DFT results

La4Si2O (I4/mmm, no. 139) by BEEF-vdW -> density of states within about 0.2 eV of the Fermi energy 1.051 states/eV per atom
MgTiTeO6 (P-31c, no. 163) by r²SCAN -> electron Fröhlich coupling constant 2.80, electron polaron binding energy 216 meV, polaron effective mass m*p (electron) 2.1 m_0, effective longitudinal optical phonon frequency 76 meV
GdCl3·6H2O (P2/c, no. 13) by r2SCAN+rVV10 -> bandgap pressure coefficient αP 128 meV/GPa, calculated band-gap deformation potential dE_g/d ln V -3.37 eV, calculated change in the smallest direct energy gap per unit volumetric strain -3.38 eV, logarithmic volume derivative of the magnetic moment 0.00, hydrostatic bulk modulus 26.4 GPa
defect chalcopyrite ZnGa2Te4 (I-4, no. 82) by r²SCAN -> hydrostatic piezoelectric charge coefficient 0.0 pC/N, maximum shear piezoelectric coefficient 1.9 pC/N, highest piezoelectric coupling k² for thickness-shear vibration 0.1 %